Computed values

* RuO2 in contact with β-Ga2O3 (-201): r²SCAN γ_int 1.40 J/m2
* tetragonal MgZnGeS4 (I-4, no. 82): GGA-PBEsol V/N 21.2 Å3/atom
* monoclinic Cu2HgGeSeS3 (Cm, no. 8), T = 300 K: r²SCAN 50% quantile of the κ_L-weighted phonon frequency distribution for a 100 nm grain size 36 cm^-1, 90% quantile of the κ_L-weighted phonon frequency distribution for a 100 nm grain size 100 cm^-1
* a-Al25Hf12.5O62.5 (at.%), Co_i center, site average: HSE (remark: this method missed its lab check; a learned potential made the glass) vertical defect level above E_v, charge state +1 to +2 1.78 eV, vertical trap depth below the conduction band edge for q = +1 → +2 3.96 eV, vertical defect level above E_v, charge state 0 to +1 2.96 eV, vertical trap depth below the conduction band edge for q = 0 → +1 2.81 eV
* cubic Ca3LaP3 (P2_13, no. 198): r²SCAN vibrational Helmholtz energy A_vib at 50 K 33 meV per atom, vibrational Helmholtz energy A_vib at 100 K 30 meV per atom, vibrational Helmholtz energy A_vib at 200 K 13 meV per atom, vibrational Helmholtz energy A_vib at 298 K -15 meV per atom, vibrational Helmholtz energy A_vib at 600 K -142 meV per atom, vibrational Helmholtz energy A_vib at 1000 K -371 meV per atom
* monoclinic KFeTiSe3 (P2_1/m, no. 11): r²SCAN worst-axis resistivity scaling figure of merit ρ_0 × λ 931 ×10⁻¹⁶ Ω m², spin polarization P of the electric current -100 %
* orthorhombic Y6Bi5Te7 (C222, no. 21): r²SCAN+rVV10 formation energy -1.25 eV atom⁻¹
* trigonal Mn2RhTe6 (P-31m, no. 162): r²SCAN+rVV10 calculated band gap 0.00 eV
* orthorhombic La2MgZnS5 (Cmc2_1, no. 36), n-type carriers: HSE06 + spin-orbit coupling Seebeck coefficient S at T = 600 K and doping concentration 1e+18 cm⁻³ -529 μV/K, Seebeck coefficient S at T = 600 K and doping concentration 1e+19 cm⁻³ -332 μV/K, Seebeck coefficient S at T = 600 K and doping concentration 1e+20 cm⁻³ -150 μV/K, Seebeck coefficient S at T = 600 K and doping concentration 1e+21 cm⁻³ -33 μV/K
* monoclinic ScSb3Se4S2 (Pm, no. 6): r²SCAN+D3(BJ) V/N 25.8 Å3/atom
* rhombohedral Hf3TiS8 (R-3m, no. 166): r²SCAN+rVV10 single-crystal elastic constant C11 149 GPa, single-crystal elastic constant C12 29.0 GPa, single-crystal elastic constant C13 9.5 GPa, single-crystal elastic constant C33 34.4 GPa, single-crystal elastic constant C44 4.3 GPa, single-crystal elastic constant C14 1.2 GPa
* tetragonal Y3TaRu4 (P4/mmm, no. 123): r²SCAN Re(ε) at 633 nm 0.78, imaginary part of the dielectric function at 633 nm 15